{"compound": "Nb3Pd", "space_group": "Pm-3n", "method": "rSCAN", "cell volume V (Z = 2) [Å³]": 138.0}
{"compound": "ZnAs", "space_group": "P-1", "method": "DFT (LDA)", "cell volume V [Å³]": 78.52, "number of formula units Z": 2}
{"compound": "KNi5As3 (potassium nickel arsenide)", "space_group": "Cmcm, #63", "method": "DFT-r2SCAN", "cell volume V (Z = 4) [Å³]": 538.9}
{"compound": "Ba2CaCu2Tl2O8", "space_group": "I4/mmm", "method": "PET-MAD-S 1.6 (machine-learned potential)", "cell volume V [Å³]": 442.4, "number of formula units Z": 2, "volume per atom [Å³]": 14.75}
{"compound": "B2 RuAl", "space_group": "Pm-3m", "method": "DFT-PBE", "cell volume V (2 atoms) [Å³]": 27.09}
{"compound": "InGa4AlSb6 (indium gallium aluminum antimonide)", "space_group": "P3m1, #156", "method": "HISS+SOC", "cell volume V [Å³]": 353.0, "number of atoms in the cell": 12}
{"compound": "wurtzite MgSe", "space_group": "P63mc, #186", "method": "DFT-r2SCAN", "cell volume V (4 atoms) [Å³]": 105.2}
{"compound": "Au-In-Sn-Bi compound AuIn2SnBi", "space_group": "P3m1, #156", "method": "DFT-PBEsol", "cell volume V (Z = 1) [Å³]": 133.5}
{"compound": "ordered Zr0.25Ti0.75N", "space_group": "C2/m, #12", "method": "PET-MAD-S 1.6 (machine-learned potential)", "cell volume V [Å³]": 162.9, "number of atoms in the cell": 16}
{"compound": "ordered AuBr1.5Cl0.5", "space_group": "Pm, #6", "method": "r2SCAN+rVV10", "cell volume V [Å³]": 165.1, "number of atoms in the cell": 6}
{"compound": "Fe2BeB2 (iron beryllium boride)", "space_group": "Cmmm, #65", "method": "DFT-r2SCAN", "cell volume V (Z = 2) [Å³]": 80.70}
{"compound": "Co4Cr16O39 (cobalt chromium oxide)", "space_group": "Pmm2, #25", "method": "DFT-r2SCAN", "cell volume V (59 atoms) [Å³]": 557.0}
{"compound": "Ni-Ir-Ga compound NiIr3Ga4", "space_group": "Im-3m, #229", "method": "BEEF-vdW", "cell volume V [Å³]": 225.6, "number of atoms in the cell": 16}
{"compound": "C3Si3N8", "space_group": "P-6, #174", "method": "DFT-r2SCAN", "cell volume V (14 atoms) [Å³]": 114.7}
{"compound": "Y2Sc2GaN5 (yttrium scandium gallium nitride)", "space_group": "R3m, #160", "method": "SevenNet-l3i5 (machine-learned potential)", "cell volume V (hexagonal axes) [Å³]": 374.8, "number of atoms in the cell": 30}
{"compound": "Nd2N (neodymium nitride)", "space_group": "R-3m, #166", "method": "optB86b-vdW", "cell volume V (hexagonal axes, 9 atoms) [Å³]": 214.0}
{"compound": "CaMoO3 (calcium molybdenum oxide)", "space_group": "Pnma, #62", "method": "DFT-HSE06", "cell volume V (20 atoms) [Å³]": 236.4, "volume per atom [Å³]": 11.82}
{"compound": "CuInI4 (copper indium iodide)", "space_group": "P-43m, #215", "method": "r2SCAN+rVV10", "cell volume V (Z = 1) [Å³]": 234.2}
{"compound": "CdMn2ZnSe4 (cadmium manganese zinc selenide)", "space_group": "Pm, #6", "method": "DFT-PBE", "remark": "not the ground state", "cell volume V [Å³]": 209.5, "number of formula units Z": 1}
{"compound": "MgCoB", "space_group": "P4/nmm", "method": "DFT-PBEsol", "cell volume V [Å³]": 68.56, "number of formula units Z": 2}
{"compound": "LaTi2TaO8 (lanthanum titanium tantalum oxide)", "space_group": "I-4m2, #119", "method": "MACE-MPA-0 (machine-learned potential)", "cell volume V (24 atoms) [Å³]": 322.8}
{"compound": "InGaAl2P4 (indium gallium aluminum phosphide)", "space_group": "Cm, #8", "method": "DFT-r2SCAN", "cell volume V (16 atoms) [Å³]": 346.0}
{"compound": "alpha-MoSi2", "method": "PET-OMAD-S (machine-learned potential)", "cell volume V [Å³]": 79.64, "number of atoms in the cell": 6}
{"compound": "Na3Mn2PuSe6 (sodium manganese plutonium selenide)", "space_group": "C2/m, #12", "method": "DFT-r2SCAN", "cell volume V [Å³]": 559.0, "number of atoms in the cell": 24}
{"compound": "PdS (palladium sulfide)", "space_group": "P42/mmc, #131", "method": "DFT-PBEsol", "cell volume V [Å³]": 73.89, "number of formula units Z": 2}
{"compound": "HfS2 (hafnium sulfide)", "space_group": "Fd-3m, #227", "method": "DFT-PBEsol", "cell volume V (Z = 16) [Å³]": 1065}
{"compound": "RbNaAuAs", "space_group": "Ama2", "method": "PET-OMAD-S (machine-learned potential)", "cell volume V [Å³]": 441.8, "number of formula units Z": 4, "volume per atom [Å³]": 27.61}
{"compound": "YHOSe", "space_group": "P21/m", "method": "MACE-MPA-0+D3(BJ) (machine-learned potential)", "cell volume V (8 atoms) [Å³]": 132.2}
{"compound": "Cd3(BO3)2", "space_group": "C2/m, #12", "method": "DFT-r2SCAN", "cell volume V [Å³]": 267.3, "number of formula units Z": 2}
{"compound": "CsBrCl2", "space_group": "R-3m, #166", "method": "vdW-DF-cx", "cell volume V (hexagonal axes) [Å³]": 379.4, "number of atoms in the cell": 12}
{"compound": "Bi2O3 (bismuth oxide)", "space_group": "Pnma, #62", "method": "r2SCAN+rVV10", "cell volume V [Å³]": 348.2, "number of formula units Z": 4, "volume per atom [Å³]": 17.41}
{"compound": "V3CB2", "space_group": "Amm2, #38", "method": "optB88-vdW", "cell volume V (24 atoms) [Å³]": 236.5}